1. BaIn2Te2Se2 in Cccm, No. 66: r2SCAN+rVV10 percent expansion of the a axis for 1% volume expansion 0.19, Δb/b (%) per 1% ΔV/V 0.42, per cent change in c-axis length for a unit-cell volume change of 1 per cent 0.39
2. VSiF6 in R-3, No. 148: r2SCAN+U percent expansion of the a axis for 1% volume expansion 0.50, per cent change in c-axis length for a unit-cell volume change of 1 per cent -0.01
3. MgIn2SnO6 in R3, No. 146: r²SCAN percent expansion of the a axis for 1% volume expansion 0.27, per cent change in c-axis length for a unit-cell volume change of 1 per cent 0.46
4. La2ZnTiO6 in P21/c: r²SCAN percent expansion of the a axis for 1% volume expansion 0.24, Δb/b (%) per 1% ΔV/V 0.45, per cent change in c-axis length for a unit-cell volume change of 1 per cent 0.29
5. TiW in Cmmm, No. 65: r²SCAN percent expansion of the a axis for 1% volume expansion 0.35, Δb/b (%) per 1% ΔV/V 0.35, per cent change in c-axis length for a unit-cell volume change of 1 per cent 0.30
6. CrNb4S8 in P63/mmc: r²SCAN percent expansion of the a axis for 1% volume expansion 0.24, per cent change in c-axis length for a unit-cell volume change of 1 per cent 0.52
7. CaAl12Si4O27 in P-3, No. 147: r²SCAN percent expansion of the a axis for 1% volume expansion 0.33, per cent change in c-axis length for a unit-cell volume change of 1 per cent 0.35
8. scheelite LaNbO4: r²SCAN percent expansion of the a axis for 1% volume expansion 0.26, per cent change in c-axis length for a unit-cell volume change of 1 per cent 0.47
9. Co2(SeO3)F2 in Pnma, No. 62: r2SCAN+U percent expansion of the a axis for 1% volume expansion 0.31, Δb/b (%) per 1% ΔV/V 0.23, per cent change in c-axis length for a unit-cell volume change of 1 per cent 0.47
10. MnPS3 in C2/m: r2SCAN+rVV10 percent expansion of the a axis for 1% volume expansion 0.16, Δb/b (%) per 1% ΔV/V 0.15, per cent change in c-axis length for a unit-cell volume change of 1 per cent 0.64
11. MgPt5P in P4/mmm, No. 123: r²SCAN percent expansion of the a axis for 1% volume expansion 0.32, per cent change in c-axis length for a unit-cell volume change of 1 per cent 0.37
12. YAl3N4 in Cm, No. 8: r²SCAN percent expansion of the a axis for 1% volume expansion 0.37, Δb/b (%) per 1% ΔV/V 0.32, per cent change in c-axis length for a unit-cell volume change of 1 per cent 0.30
13. PrCu2Si2 in I4/mmm, No. 139: r²SCAN percent expansion of the a axis for 1% volume expansion 0.34, per cent change in c-axis length for a unit-cell volume change of 1 per cent 0.32
14. ScInSe2 in R-3m, No. 166: r2SCAN+rVV10 percent expansion of the a axis for 1% volume expansion 0.35, per cent change in c-axis length for a unit-cell volume change of 1 per cent 0.30
15. ZrPdSi in Pnma, No. 62: r²SCAN percent expansion of the a axis for 1% volume expansion 0.36, Δb/b (%) per 1% ΔV/V 0.33, per cent change in c-axis length for a unit-cell volume change of 1 per cent 0.30
16. wurtzite-stannite Cu2MnSiS4: r²SCAN percent expansion of the a axis for 1% volume expansion 0.33, Δb/b (%) per 1% ΔV/V 0.39, per cent change in c-axis length for a unit-cell volume change of 1 per cent 0.28